trigonal Al2H2N9Ti6 [P-3m1], spin-orbit: if heavy; r²SCAN with the coupling to phonons; linear specific heat coefficient γel (r2SCAN, incl. any SOC correction): 16.37 mJ/(mol K²)
AlP (100)/Cu2ZnSnS4 (100) stack; r²SCAN+rVV10; shortest nearest-neighbour distance across the interface: 2.23 Å